DFT results

formula & symmetry & case & theory & result \\
\hline
Co1 Mn2 Ni1 & Cmmm, No. 65 & - & DFT-PBEsol & electronic DOS in a window of about ±0.4 eV centered on the Fermi energy 1.441 states/eV per atom; degree of spin polarisation around E$_{F}$ 26.33 %; largest local spin magnetic moment μ$_{spin}$ 1.021 μB \\
CrRh2S4 & Fd-3m & - & AM05 & electronic DOS in a window of about ±0.4 eV centered on the Fermi energy 0.642 states/eV per atom; largest local spin magnetic moment μ$_{spin}$ 2.848 μB \\
Ge5 Si2 Sn5 & Cm, No. 8 & neutral silicon-on-germanium antisite (next to 2 Ge and 2 Sn), periodic cell with 36 atoms & r²SCAN+SOC & electronic DOS in a window of about ±0.4 eV centered on the Fermi energy 0.065 states/eV per atom \\
B1 Nb1 Se1 & R$\bar{3}$m, No. 166 & neutral selenium-site vacancy, periodic cell with 24 atoms & DFT (LDA) & electronic DOS in a window of about ±0.4 eV centered on the Fermi energy 0.263 states/eV per atom \\
Ba5 Ca1 & P4/mmm, No. 123 & - & DFT-PBEsol & electronic DOS in a window of about ±0.4 eV centered on the Fermi energy 1.467 states/eV per atom \\
C2 Hf3 Si1 & P6$_{3}$/mmc, No. 194 & - & HSE12s & electronic DOS in a window of about ±0.4 eV centered on the Fermi energy 0.237 states/eV per atom; G$_{H}$ 141.3 GPa; E$_{VRH}$ 340.9 GPa; elastic stiffness c11 371.6 GPa; elastic stiffness c12 100.1 GPa; elastic stiffness c13 109.0 GPa \\
Cu6 In1 O8 & Fm$\bar{3}$m, No. 225 & - & rSCAN & electronic DOS in a window of about ±0.4 eV centered on the Fermi energy 0.440 states/eV per atom \\
Ba2 Cu1 O4 & I4/mmm, No. 139 & substitutional gold on the copper site, 1 out of 5 & DFT-r2SCAN & electronic DOS in a window of about ±0.4 eV centered on the Fermi energy 0.396 states/eV per atom \\